Calculated properties

Compound; Space group; Method; Result
TlAl(SO4)2; P-3; r2SCAN; "volume of the conventional unit cell 162.8 Å³; number of atoms in the cell 12; volume per atom 13.57 Å³"
HgPtTe; F-43m; r2SCAN+rVV10; "unit cell volume 276.0 Å³; number of atoms in the cell 12"
CsNaSb; I4/mmm; r2SCAN+rVV10; "unit cell volume 492.5 Å³; number of atoms in the cell 12; volume per atom 41.04 Å³"
HfZr2Pt3Ni3Zn3; Imm2; r2SCAN+rVV10; "unit-cell volume (Z = 2) 361.7 Å³; volume per atom 15.07 Å³"
As6Re3Si; I4/mmm; r2SCAN+rVV10; "cell volume V 658.8 Å³; number of formula units Z 4"
scandium dioxide; P4_2/mnm; HISS; conventional cell volume (Z = 2) 75.44 Å³
InMoO4; Cmmm; r2SCAN+U; "unit-cell volume (Z = 2) 144.6 Å³; volume per atom 12.05 Å³"
Al3GaInSb5; R3m; PBEsol; "unit cell volume (hexagonal axes) 902.9 Å³; number of formula units Z 3"
Mo3Si4; I4/mmm; PBEsol; cell volume (14 atoms) 190.2 Å³
PbSi5C3Ge3; P3m1; GFN1-xTB (tight binding); conventional cell volume (12 atoms) 212.5 Å³
AlCu2; Cmcm; r2SCAN; "conventional cell volume 147.8 Å³; number of atoms in the cell 12"
AuSnY; P6_3mc; r2SCAN; volume of the conventional unit cell (6 atoms) 141.2 Å³